DFT results

formula	symmetry	method	result
RbYSi2O6	C2/c	DFT-r2SCAN	unit cell volume (Z = 4) 542.8 Å³; volume per atom 13.57 Å³
LiScTi2O6	R3	DFT-r2SCAN	cell volume V (hexagonal axes, Z = 3) 313.5 Å³; volume per atom 10.45 Å³